Task: estimate the r2SCAN+D3(BJ) result for Cu2ZnSiSSe3 in Cm (+0.8% biaxial strain parallel to (001)).
Answer: calculated direct gap E_g,dir 1.028 eV

Q: What does M05-2X give for CdHgZn2Se4 in Amm2?
A: The calculated direct gap E_g,dir is 3.758 eV.

Q: What does ωB97X give for SrTa4O11 in P6_322 (pressure: 4 GPa)?
A: The calculated direct gap E_g,dir is 10.41 eV.

Q: What does hybrid DFT (HSE06) give for Ba2Si3O8 in P2_1?
A: The calculated direct gap E_g,dir is 6.284 eV.